formula  space group  method  incompressibility [GPa]
TaVO4  Cmmm  r2SCAN+U  227